Calculated properties

r²SCAN+rVV10 shifted to the HSE06 gap run on EuBi3O4Cl4 in Pmm2 finished: zero-frequency electronic refractive index = 2.21, optical permittivity ε_opt = 4.89, real refractive index (589 nm) = 2.46, Δn (long-wavelength limit) = 0.148, optical birefringence at 589 nm = 0.292, energy at which direct absorption first reaches 1 per micrometre = 2.03 eV
HSE06+D3(BJ) run on C5H9NO3S in P1 finished: computed minimum direct band gap = 5.721 eV
r²SCAN on a learned potential's paths run on indium tungsten oxide (In6WO12) in R-3, O vacancy migration, ion charge: -2, path: the easiest that leads in all three directions finished: migration barrier E_m for 3D percolation = 0.98 eV
r²SCAN+rVV10 run on ordered Sn0.2Ge0.8Te in Immm finished: average partial charge on tin by Bader partitioning = 0.68 e, average partial charge on germanium by Bader partitioning = 0.43 e, average partial charge on tellurium by Bader partitioning = -0.48 e
r²SCAN run on lithium manganese chromium selenide (Li3MnCr2Se6) in C2/m finished: local magnetic moment on Mn = 4.00 μB, local magnetic moment on Cr = 2.96 μB
PET-OMat-S (machine-learned potential) run on CoNi5Al2 in I4/mmm finished: cell volume per atom = 11.3 Å³ per atom
r²SCAN + spin-orbit coupling run on As2Te3O11 in P-1, conduction-band electrons finished: peak thermoelectric power factor per relaxation time at 300 K = 6.4 ×10¹⁰ W/(m K² s), peak thermoelectric power factor per relaxation time at 600 K = 13 ×10¹⁰ W/(m K² s), peak thermoelectric power factor per relaxation time at 900 K = 21 ×10¹⁰ W/(m K² s)
r²SCAN+rVV10 run on indium tin chloride (In2Sn3Cl8) in C2/m finished: computed lowest direct bandgap including spin-orbit interaction = 2.28 eV
HSE06 + spin-orbit coupling run on Y3WB7 in Cmcm finished: undoped a-axis Seebeck coefficient at 300 K = -33 μV/K, undoped a-axis Seebeck coefficient at 600 K = -18 μV/K, undoped a-axis Seebeck coefficient at 900 K = -15 μV/K, Seebeck tensor component S_bb at 300 K without doping = -17 μV/K, Seebeck tensor component S_bb at 600 K without doping = -8 μV/K, Seebeck tensor component S_bb at 900 K without doping = -10 μV/K
HSE03 run on CrMoN2 in P4/mmm (remark: doubtful: the run may have ended in a false, metastable or unconverged electronic or spin state) finished: largest single-site spin moment (m_max) = 2.772 μB
r²SCAN run on magnesium hafnium bismuth nitride (Mg32Hf4BiN3) in P-3m1 finished: shear elastic modulus = 29 GPa, tensile modulus = 74 GPa
r²SCAN with HSE06 band edges run on arsenopyrite-type RuSbTe in P21/c, Se on Te's site, in the growth that favours it most finished: defect formation energy at the valence band maximum (q = 0) = 0.20 eV, defect formation energy at the valence band maximum (q = -2) = 2.63 eV
r²SCAN run on magnesium zirconium oxide (MgZr7O15) in P-1 finished: heat of formation = -3.61 eV atom⁻¹
BLYP run on intermetallic CoPd3Sn4 in P-3m1 finished: DOS within ~0.2 eV of E_F = 0.513 states/eV per atom
r²SCAN run on intermetallic Ca2IrAg in P4/mmm finished: orbital-resolved DOS at E_F for Ca 3d (eV⁻¹ per Ca atom) = 0.18, orbital-resolved DOS at E_F for Ir 5d (eV⁻¹ per Ir atom) = 0.26, orbital-resolved DOS at E_F for Ag 4d (eV⁻¹ per Ag atom) = 0.013
r²SCAN run on copper scandium oxide (Cu3ScO6) in P-3m1 finished: computed smallest direct gap = 0.86 eV